Simulation summary

[DFT (r2SCAN)] Mg-Zr-Pd-Pt compound Mg4Zr4Pd7Pt (Cm, No. 8): density of states N(E) averaged over approximately EF ± 0.4 eV = 0.585 states/eV per atom, excess enthalpy over a mechanical mixture of P63/mmc MgZrPd2 and P63/mmc MgZrPt2 = -7.038 meV atom⁻¹
[DFT (PBEsol)] Fe-Co-Ga compound FeCo2Ga (Fm-3m, No. 225), point defect Cd_Co, 1/16 substitution: density of states N(E) averaged over approximately EF ± 0.4 eV = 0.559 states/eV per atom, spin polarisation of the electronic states near the Fermi level = -23.62 %, M_tot per cell = 38.96 Bohr magnetons, highest spin moment of any atom = 2.775 Bohr magnetons
[r2SCAN+SOC] Au5AgGa (P4/mmm), Al substituting for Ga, 1 in 4: density of states N(E) averaged over approximately EF ± 0.4 eV = 0.281 states/eV per atom
[hybrid DFT (HSE06)] rhodium gallium germanide Rh2Ga2Ge (P-3m1, No. 164), neutral point defect H_i, 30-atom supercell: density of states N(E) averaged over approximately EF ± 0.4 eV = 0.324 states/eV per atom